Y$_2$NiZn [Fm$\bar{3}$m]
functional: DFT (r2SCAN)
magnetic moment: 0.00 μB/formula unit

K2BaHfO4 [P2/c]
functional: DFT (r2SCAN)
total spin moment: 0.00 μB/formula unit

Rb$_2$BeF$_4$ [Pnma]
functional: r2SCAN+rVV10
magnetic moment: 0.00 μB/formula unit

H$_3$P$_3$O$_2$Cl$_8$ [P1]
functional: r2SCAN+D4
magnetic moment: 0.00 μB per formula unit